compound  symmetry  case  method  result
InPtTi6  Pm-3  -  r2SCAN+DMFT at 600 K with a fixed double counting, paramagnetic  calculated paramagnetic-phase band gap from dynamical mean-field theory 0.0 eV; DMFT mass enhancement 1.19; instantaneous local moment from dynamical mean-field theory 1.619 μB
HgCuNa4O3  P4/mmm  double counting: following, bands: pbesol, kelvin: 600  PBEsol+DMFT at 600 K, paramagnetic  calculated paramagnetic-phase band gap from dynamical mean-field theory 0.0 eV; DMFT mass enhancement 1.01; DMFT Sommerfeld coefficient Cel/T per formula unit 6.4 mJ/(mol K²); max. long-lived local moment mz (DMFT, PM phase) 0.03 μB; largest instantaneous local magnetic moment along one axis from DMFT 0.54 μB
CoTa2B2  P4/mbm  double counting: fixed, bands: pbesol, kelvin: 600  PBEsol+DMFT at 600 K with a fixed double counting, paramagnetic  calculated paramagnetic-phase band gap from dynamical mean-field theory 0.0 eV; DMFT mass enhancement 2.37; DMFT Sommerfeld coefficient Cel/T per formula unit 43.0 mJ/(mol K²); max. long-lived local moment mz (DMFT, PM phase) 0.92 μB; largest instantaneous local magnetic moment along one axis from DMFT 1.62 μB
Rh2Ti2La  I4/mmm  double counting: fixed, bands: pbesol, kelvin: 600  PBEsol+DMFT at 600 K with a fixed double counting, paramagnetic  calculated paramagnetic-phase band gap from dynamical mean-field theory 0.0 eV; DMFT mass enhancement 1.13; DMFT Sommerfeld coefficient Cel/T per formula unit 15.1 mJ/(mol K²); long-lived local magnetic moment (DMFT) 0.16 μB; instantaneous local moment from dynamical mean-field theory 1.593 μB
GaTi2N MAX phase  -  -  PBEsol+DMFT at 600 K with a fixed double counting, paramagnetic  calculated paramagnetic-phase band gap from dynamical mean-field theory 0.0 eV; DMFT mass enhancement 1.17; DMFT Sommerfeld coefficient Cel/T per formula unit 5.0 mJ/(mol K²); largest instantaneous local magnetic moment along one axis from DMFT 1.55 μB; max. long-lived local moment mz (DMFT, PM phase) 0.10 μB
Ni5Pd10B2  I4/m  double counting: fixed, bands: pbesol, kelvin: 600  PBEsol+DMFT at 600 K with a fixed double counting, paramagnetic  calculated paramagnetic-phase band gap from dynamical mean-field theory 0.0 eV; max. long-lived local moment mz (DMFT, PM phase) 0.64 μB; largest instantaneous local magnetic moment along one axis from DMFT 1.06 μB
Ga2Co5Fe  I4/mmm  -  PBEsol+DMFT at 600 K with a fixed double counting, paramagnetic  calculated paramagnetic-phase band gap from dynamical mean-field theory 0.0 eV; largest instantaneous local magnetic moment along one axis from DMFT 2.75 μB; max. long-lived local moment mz (DMFT, PM phase) 2.52 μB
MoBaO3  R-3m  u: 4.1, double counting: following, bands: pbesol, kelvin: 600  PBEsol+DMFT at 600 K with U = 4.1 eV, paramagnetic  calculated paramagnetic-phase band gap from dynamical mean-field theory 0.0 eV; DMFT mass enhancement 1.62; DMFT Sommerfeld coefficient Cel/T per formula unit 10.4 mJ/(mol K²); max. long-lived local moment mz (DMFT, PM phase) 0.63 μB; largest instantaneous local magnetic moment along one axis from DMFT 1.74 μB
Hg5Pd6Ni  P4/nmm  -  r2SCAN+DMFT at 600 K with a fixed double counting, paramagnetic  calculated paramagnetic-phase band gap from dynamical mean-field theory 0.0 eV; largest instantaneous local magnetic moment along one axis from DMFT 1.04 μB; max. long-lived local moment mz (DMFT, PM phase) 0.47 μB
MnRhAs  P-62m  -  PBEsol+DMFT at 600 K with a fixed double counting, paramagnetic  calculated paramagnetic-phase band gap from dynamical mean-field theory 0.0 eV; largest instantaneous local magnetic moment along one axis from DMFT 3.74 μB; max. long-lived local moment mz (DMFT, PM phase) 3.60 μB
ThCr2Si2C  P4/mmm  double counting: fixed, bands: r2scan, kelvin: 600  r2SCAN+DMFT at 600 K with a fixed double counting, paramagnetic  calculated paramagnetic-phase band gap from dynamical mean-field theory 0.0 eV; DMFT mass enhancement 1.41; DMFT Sommerfeld coefficient Cel/T per formula unit 12.2 mJ/(mol K²); max. long-lived local moment mz (DMFT, PM phase) 0.40 μB; largest instantaneous local magnetic moment along one axis from DMFT 1.90 μB
MnNi15Zn4  P4/mmm  double counting: fixed, kelvin: 600  r2SCAN+DMFT at 600 K with a fixed double counting, paramagnetic  calculated paramagnetic-phase band gap from dynamical mean-field theory 0.0 eV; max. long-lived local moment mz (DMFT, PM phase) 3.14 μB; largest instantaneous local magnetic moment along one axis from DMFT 3.41 μB
Mn2C  Pnnm  double counting: fixed, bands: r2scan, kelvin: 600  r2SCAN+DMFT at 600 K with a fixed double counting, paramagnetic  calculated paramagnetic-phase band gap from dynamical mean-field theory 0.0 eV; max. long-lived local moment mz (DMFT, PM phase) 0.64 μB; largest instantaneous local magnetic moment along one axis from DMFT 2.04 μB
VTi2Sr3N6  P4/nmm  double counting: fixed, bands: pbesol, kelvin: 600  PBEsol+DMFT at 600 K with a fixed double counting, paramagnetic  calculated paramagnetic-phase band gap from dynamical mean-field theory 0.0 eV; DMFT mass enhancement 3.47; DMFT Sommerfeld coefficient Cel/T per formula unit 31.4 mJ/(mol K²); max. long-lived local moment mz (DMFT, PM phase) 0.85 μB; largest instantaneous local magnetic moment along one axis from DMFT 1.71 μB
Ti3Ge  I-4  double counting: fixed, bands: r2scan, kelvin: 600  r2SCAN+DMFT at 600 K with a fixed double counting, paramagnetic  calculated paramagnetic-phase band gap from dynamical mean-field theory 0.0 eV; DMFT mass enhancement 1.21; max. long-lived local moment mz (DMFT, PM phase) 0.16 μB; largest instantaneous local magnetic moment along one axis from DMFT 1.63 μB